1. CaNiSi (space group Pnma): PBEsol total magnetic moment per formula unit 0.00 μB
2. Al3PdSc2 (space group P63/mmc): r2SCAN (remark: the magnetic order is undecided) total magnetic moment per formula unit 1.03 μB
3. SrMnS2 (space group Cmcm): r2SCAN total magnetic moment per formula unit 0.00 μB
4. AuFePd6 (space group P4/mmm): optB86b-vdW total magnetic moment per formula unit 4.67 μB
5. FeSi-type CrSi: r2SCAN+D4 total magnetic moment per formula unit 0.6 μB
6. VCr2AlO6 (space group R3): HSEsol (remark: not the ground state) total magnetic moment per formula unit 8.0 μB
7. h-LuMnO3 (space group P63cm): MS2 (remark: in its own antiferromagnetic order) total magnetic moment per formula unit 0.00 μB
8. H6KMg2Na (space group Pmma): PBEsol total magnetic moment per formula unit 0.00 μB
9. As2CsGdOs4Si2 (space group P4/mmm): r2SCAN (remark: the magnetic order is undecided) total magnetic moment per formula unit 0.00 μB
10. LiNiSi (space group Pnma): r2SCAN total magnetic moment per formula unit 0.00 μB
11. Ca2IrB (space group P-3m1): r2SCAN total magnetic moment per formula unit 0.00 μB
12. Ga2MgN4Sn (space group I-42m): HSE06 total magnetic moment per formula unit 0.00 μB
13. Ta2ReCoAl2 (space group C2/m): r2SCAN total magnetic moment per formula unit 1.52 μB
14. FeNi5PdRe (space group P4/mmm): PW91 (remark: another spin order may be lower) total magnetic moment per formula unit 4.46 μB
15. Co5Ir (space group C2/m): r2SCAN total magnetic moment per formula unit 10.5 μB
16. Al4BaLa4Li10O20Si (space group Cm): PBE0 total magnetic moment per formula unit 0.00 μB
17. Ba2BiO6Sr (space group P-31c): r2SCAN total magnetic moment per formula unit 1.0 μB
18. Be2PtSe3 (space group P-3m1): r2SCAN (remark: the magnetic order is undecided) total magnetic moment per formula unit 0.38 μB
19. BiCl6Cs2Na (space group Fm-3m): r2SCAN total magnetic moment per formula unit 0.00 μB
20. TiFe4In (space group F-43m): PBEsol (remark: doubtful) total magnetic moment per formula unit 5.94 μB
21. CaLaIn4 (space group P63/mmc): r2SCAN total magnetic moment per formula unit 0.00 μB
22. CoFeNi6 (space group P4/mmm): PW91 total magnetic moment per formula unit 8.54 μB
23. MnO (space group R-3m): r2SCAN total magnetic moment per formula unit 0.00 μB
24. Ga2Rh5Si (space group Pbam): r2SCAN total magnetic moment per formula unit 0.00 μB
25. TiV2B4C (space group R-3m): r2SCAN total magnetic moment per formula unit 0.00 μB
26. Ag2CaPo4Sn (space group I-42m): r2SCAN+rVV10 total magnetic moment per formula unit 0.00 μB
27. beta-PbO2 (space group P42/mnm): r2SCAN total magnetic moment per formula unit 0.00 μB
28. LuNiO3 (space group Pnma): r2SCAN total magnetic moment per formula unit 1.0 μB
29. GeNb3V2 (space group C2/c): r2SCAN total magnetic moment per formula unit 0.00 μB
30. O6Ta2V (space group P-31m): PBEsol+U (remark: other calculations of this phase find no net moment) total magnetic moment per formula unit 3.00 μB
31. As8Ge5Zn3 (space group P-4): r2SCAN total magnetic moment per formula unit 0.00 μB
32. C2NiPu (space group Amm2): r2SCAN (remark: other calculations of this phase find no net moment) total magnetic moment per formula unit 5.34 μB